DFT results

Q: What does HSE06 hybrid DFT give for Ba3SSe2 (P-3m1)?
A: The unit cell volume (Z = 1) is 211.1 Å³ and the volume per atom is 35.18 Å³.

Task: estimate the PET-OMat-S (machine-learned potential) result for In3AlSb2Bi2 (Cm).
Answer: unit cell volume (16 atoms) 584.9 Å³

Task: estimate the MACE-MPA-0 (machine-learned potential) result for Sn5Si10C (P3m1).
Answer: unit cell volume 372.6 Å³ and number of atoms in the cell 16

Task: estimate the MS-B86bl result for Zr5WZn2 (I4/mmm).
Answer: unit cell volume 311.0 Å³, number of formula units Z 2 and volume per atom 19.44 Å³

Q: What does TM give for Zr3Pd (Pm-3n)?
A: The unit cell volume (Z = 2) is 161.6 Å³ and the volume per atom is 20.20 Å³.

Q: What does r2SCAN+rVV10 give for CsDyZnTe3 (Cmcm)?
A: The unit cell volume is 850.1 Å³ and the number of atoms in the cell is 24.

Task: estimate the DFT (PBEsol) result for Y3HfO (Pm-3m).
Answer: unit cell volume (Z = 1) 107.4 Å³

Q: What does r2SCAN+SOC give for TiWGeSi3 (P4mm)?
A: The unit cell volume (6 atoms) is 84.64 Å³ and the volume per atom is 14.11 Å³.

Q: What does PET-OMat-S (machine-learned potential) give for Mg4Hg2SeSTe4 (C2)?
A: The unit cell volume (24 atoms) is 770.2 Å³.

Task: estimate the DFT (PBEsol) result for InAl3P2Sb2 (Cm).
Answer: unit cell volume (16 atoms) 413.7 Å³

Q: What does DFT (PBEsol) give for Lu2InGaO6 (P-6m2)?
A: The unit cell volume is 126.1 Å³, the number of atoms in the cell is 10 and the volume per atom is 12.61 Å³.

Task: estimate the BLYP result for iridarsenite (IrAs2).
Answer: unit cell volume (12 atoms) 229.8 Å³ and volume per atom 19.15 Å³

Q: What does GFN1-xTB (tight binding) give for Pb4SeTe3 (Cmmm)?
A: The unit cell volume is 465.4 Å³ and the number of formula units Z is 2.

Q: What does HISS give for LaNi (Cmcm) (remark: doubtful: it relaxed to a cell whose proportions differ from the given one's by over 8%)?
A: The unit cell volume (8 atoms) is 184.2 Å³.

Task: estimate the HISS result for TaW2B6 (R-3m).
Answer: unit cell volume (hexagonal axes) 235.9 Å³, number of atoms in the cell 27 and volume per atom 8.738 Å³

Task: estimate the r2SCAN+D4 result for LaIO4 (Cc).
Answer: unit cell volume 1105 Å³ and number of formula units Z 12

Q: What does AM05 give for BaSn2Te3 (P-3m1)?
A: The unit cell volume (6 atoms) is 213.5 Å³ and the volume per atom is 35.59 Å³.

Task: estimate the MACE-MPA-0+D3(BJ) (machine-learned potential) result for Sr3Bi2S6 (R-3m).
Answer: unit cell volume (hexagonal axes, 33 atoms) 871.9 Å³

Q: What does r2SCAN meta-GGA give for Pb3Zn2S2Se3 (R3m)?
A: The unit cell volume (hexagonal axes) is 761.3 Å³, the number of atoms in the cell is 30 and the volume per atom is 25.38 Å³.

Q: What does r2SCAN meta-GGA give for Mo2WRuCN (C2)?
A: The unit cell volume (12 atoms) is 143.8 Å³.

Q: What does DFT (PBEsol) give for LiNbO3-type ZnTiO3 (R3c)?
A: The unit cell volume (hexagonal axes, 30 atoms) is 306.6 Å³.

Task: estimate the r2SCAN+rVV10 result for Rb5As2Br2 (C2/m).
Answer: unit cell volume 1362 Å³ and number of atoms in the cell 36

Q: What does r2SCAN meta-GGA give for wurtzite InAs (P63mc)?
A: The unit cell volume (4 atoms) is 113.9 Å³.

Task: estimate the PET-MAD-S 1.6 (machine-learned potential) result for Y5Sb3 (P63/mcm).
Answer: unit cell volume 441.4 Å³ and number of atoms in the cell 16